First-principles data

Within r2SCAN, Zn$_{3}$ScGaO$_{6}$ (space group No. 160) is found to have an average second-order on-site IFC of Zn atoms of 175 N/m, an average second-order on-site IFC of Sc atoms of 227 N/m, an average second-order on-site IFC of Ga atoms of 333 N/m and an average second-order on-site IFC of O atoms of 211 N/m.